Simulation summary

Calculations on hole carriers in F₂Pb (Fm3̄m) with r2SCAN + spin-orbit coupling yield a S at carrier concentration 1e+18 cm⁻³ and T = 600 K of 916 uV/K, a S at carrier concentration 1e+19 cm⁻³ and T = 600 K of 717 uV/K, a S at carrier concentration 1e+20 cm⁻³ and T = 600 K of 519 uV/K and a S at carrier concentration 1e+21 cm⁻³ and T = 600 K of 319 uV/K.
With hybrid DFT (HSE06), we obtain for RaS₂ (C2/c) (-0.8% biaxial strain parallel to (001)) a calculated VBM–CBM gap of 2.82 eV.
Calculations on C15H14N2OS2 (P-1) with hybrid DFT (HSE06) yield a calculated VBM–CBM gap of 2.95 eV.
Calculations on electrons in the conduction band of C₆FeN₆Sn₂ (P3̄) with HSE06 + spin-orbit coupling yield a S at carrier concentration 1e+18 cm⁻³ and T = 900 K of -802 uV/K, a S at carrier concentration 1e+19 cm⁻³ and T = 900 K of -604 uV/K, a S at carrier concentration 1e+20 cm⁻³ and T = 900 K of -406 uV/K and a S at carrier concentration 1e+21 cm⁻³ and T = 900 K of -212 uV/K.
Calculations on Cd₂MgO₇Zn₄ (Cm) (-0.5% biaxial strain parallel to (001)) with hybrid DFT (HSE06) yield a volume per atom of 10.6 Å³/atom.
With vdW-DF2, we obtain for the (0 1 0) Ag₂GeS₂Te surface (Imm2) (thickness t = 17.8 Å) a calculated lowest direct bandgap of 0.164 eV.
Calculations on BrKO₄ (Pnma) with DFT (r2SCAN) yield a 11 component of the elastic stiffness tensor in Voigt notation of 31.1 GPa, a 12 component of the elastic stiffness tensor in Voigt notation of 19.5 GPa, a 13 component of the elastic stiffness tensor in Voigt notation of 12.0 GPa, a 22 component of the elastic stiffness tensor in Voigt notation of 30.0 GPa, a 23 component of the elastic stiffness tensor in Voigt notation of 10.4 GPa and a 33 component of the elastic stiffness tensor in Voigt notation of 38.4 GPa.
With DFT (r2SCAN), we obtain for V4Al41 (F-43m) a Bader partial charge averaged over V sites of -0.44 e and a Bader partial charge averaged over Al sites of 0.04 e.
With DFT (r2SCAN), we obtain for AgCCa₃ (P1̄) a N(E_F) of 0.69 per eV per atom.
Calculations on K₂MoS₄ (Pnma) with r2SCAN+rVV10 yield an energy above hull (E_hull) of 0.0 meV atom⁻¹, an atomisation energy per atom of 3.99 eV per atom and a calculated density of 2.63 g/cm3.
Calculations on Na5Cd12In12 (I-43m) with r2SCAN, for the best-conducting or the mean polarisation yield a lowest plasmon energy (best-conducting or mean polarization) of 9.42 eV.
With hybrid DFT (HSE06), we obtain for Cl₅NiTl₂ (P4/mmm) a calculated VBM–CBM gap of 1.11 eV.
Calculations on Ba₂CuO₆Se (Fm3̄m) with PET-OMat-S (machine-learned potential) yield a volume per atom of 13.3 Å³/atom.
With r2SCAN+U, we obtain for AmCrO₆Te (P3̄1c) a V_zz at the O nucleus of 9.85 ×10²¹ V/m², an oxygen electric field gradient (EFG) asymmetry parameter of 0.66, an unsigned quadrupole coupling constant (QCC) of O of 6.10 MHz and a frequency of the uppermost O NQR line of 1.71 MHz.
Calculations on F on O's site next to a vacancy of O in ZrSiO4 (I41/amd) with hybrid DFT (HSE06) yield a total magnetization for charge state q = +3 of 0 μB, a total magnetization for charge state q = +1 of 0 μB, a total magnetization for charge state q = -1 of 0 μB and a total magnetization for charge state q = -2 of 1 μB.
Calculations on RbZnBe3F9 (P-6c2) with DFT (r2SCAN) yield a maximum squared thickness-shear coupling factor of 0.6 %, a largest effective e_31 of a substrate-clamped film of 0.11 C/m² and a (e_31,f²/ε)_max of 0.3 GPa.
Calculations on hole carriers in cubic antiperovskite OPbSr₃ with r2SCAN + spin-orbit coupling (remark: The undoped crystal's own electrons and holes change the coefficient by 10 μV/K or more up to 10¹⁹ per cm³ at 300 K, up to 10¹⁹ at 600 K and up to 10²⁰ at 900 K, and the second set's often at heavier doping and lower temperature too. Those values hang on the gap, and on giving electrons and holes the same relaxation time. r2SCAN usually makes a gap too narrow. HSE06 gives these bands a gap of 0.02 eV) yield a maximum PF/τ at 900 K with a Seebeck coefficient of at least 100 μV/K in magnitude of 15 ×10¹⁰ W/(m K² s).
Calculations on Ba₅Cd₂O₂Sb₄ (C2/m) with r2SCAN+rVV10 yield a B_0 of 44 GPa.
With DFT (r2SCAN), we obtain for the Pd 3d level in L12 Cu₃Pd (Pm3̄m) (reference: palladium, in space group 225) a binding energy E_B (E_F = 0) of 335.97 eV, a XPS chemical shift of 0.89 eV, an initial-state contribution to the core-level shift of 0.25 eV and a screening correction to the initial-state core-level shift of 0.64 eV.
Calculations on MgAg2SnS4 (I-42m) with r2SCAN+D3(BJ) yield a volume per atom of 23.5 Å³/atom.
With r2SCAN with HSE06 band edges, we obtain for a magnesium-for-sodium substitution in F₂NaO₂V (P2₁) (remark: further charges may be stable) an E_ZPL (hole capture, initial charge 0) of 2.69 eV, a lattice relaxation energy for hole capture by the 0 charge state of 0.90 eV, a mean phonon energy ħω for hole capture at q = 0 of 82 meV, a lower-bound Huang-Rhys factor for capture of a hole by the defect with charge 0 of 11.0, a classical barrier ΔE_b for non-radiative hole capture in the 0 charge state of 0.88 eV and a peak photon energy emitted if hole capture by the 0 charge state is radiative of 1.78 eV.
Calculations on Mg2RhZn (Cmcm) with DFT (r2SCAN) (remark: metallic, and in good metals electrons carry most of the heat) yield a B/G of 2.10, a longitudinal elastic wave velocity (v_l) of 5.01 km/s, a transverse elastic wave velocity v_t of 2.70 km/s, an average sound velocity of 3.02 km/s, a Debye temperature of 352 K and a lower limit of lattice thermal conductivity of 0.89 W/m·K.
Calculations on Se₂TeZn₃ (Cc) with r2SCAN+rVV10 and r2SCAN yield a phonon frequency ω of the mode with the highest Raman intensity of 178 cm^-1, a percent of the area under the Raman spectrum due to the strongest band of 25, a scattering efficiency of the strongest Raman line of 78 ×10⁻⁹ per cm per sr, a Raman scattering efficiency dS/dΩ summed over all modes of 310 ×10⁻⁹ per cm per sr and a ⟨ε_∞⟩ of 6.94.
Calculations on InNiSr (Pnma) with DFT (r2SCAN) yield a V_zz at the Sr nucleus of 3.11 ×10²¹ V/m², a strontium electric field gradient (EFG) asymmetry parameter of 0.10, an unsigned quadrupole coupling constant (QCC) of Sr of 22.9 MHz, a frequency of the uppermost Sr NQR line of 3.82 MHz, a V_zz at the Ni nucleus of 1.69 ×10²¹ V/m² and a nickel electric field gradient (EFG) asymmetry parameter of 0.26.